C16H22La2O14P4 [P-1] by r2SCAN+rVV10 -> modulus of rigidity (G) 15.0 GPa, Young's modulus 39.2 GPa, Poisson coefficient 0.31, crystallographic density Dx 2.39 g/cc, bulk modulus −V(∂P/∂V) 32.2 GPa, universal elastic anisotropy (AU) 1.2
intermetallic Zr6Co5Ru [Cmmm] by r2SCAN -> elastic stiffness C11 232 GPa, elastic stiffness C12 101 GPa, elastic stiffness C13 93.3 GPa, elastic stiffness C22 231 GPa, elastic stiffness C23 92.0 GPa, elastic stiffness C33 239 GPa
GaF3(10-14) [R-3c] covered by Si2CN4(100) [Aea2] by r2SCAN+rVV10 with HSE06 band edges -> Ev(film) - Ev(substrate) 4.45 eV, Ec(film) - Ec(substrate) 2.46 eV
BaHf(AsO4)2 [C2/m] by HSE06 -> calculated minimum vertical gap between the valence and conduction bands 6.16 eV, calculated band gap with SOC 6.11 eV, calculated smallest same-k valence-to-conduction gap with SOC 6.16 eV
Pb3Si5 (lead silicide) [I-42m], on the lattice of Sn3Si5 by r2SCAN -> lowest optical phonon frequency at Γ (imaginary shown as negative) 45.79 cm^-1
intermetallic AuInSn2 [Cmcm] by r2SCAN -> gold 5d density of states at the Fermi energy per eV per gold atom 0.082, indium 5s density of states at the Fermi energy per eV per indium atom 0.12, indium 5p density of states at the Fermi energy per eV per indium atom 0.32, tin 5s density of states at the Fermi energy per eV per tin atom 0.074, tin 5p density of states at the Fermi energy per eV per tin atom 0.42
TlI(010) [Cmcm] covered by MgF2(100) [P42/mnm] by r2SCAN+rVV10 with HSE06 band edges -> Ev(film) - Ev(substrate) -5.84 eV
SiAlOx glass (Si:Al = 71:29) by r2SCAN (remark: a learned potential made the glass) -> zero-frequency dielectric constant 4.61
CuGa0.25Fe0.75S2 [I-42d], chemically disordered alloy by r2SCAN -> crystallographic density Dx 4.27 g/cc, (V − V_Vegard)/V_Vegard 0.3 %
Zr6MnSi2 (zirconium manganese silicide) [P-62m] by r2SCAN -> magnetisation μ0M 0.14 T, P(EF) 44 %
BaEuMnS3 (barium europium manganese sulfide) [Cmcm] by r2SCAN+rVV10 -> formation energy from the elements -2.0 eV atom⁻¹
intermetallic CoGa4Al [I4/mcm] by r2SCAN -> average QTAIM atomic volume of Co 16.8 Å³, average QTAIM atomic volume of Ga 16.9 Å³, average QTAIM atomic volume of Al 7.8 Å³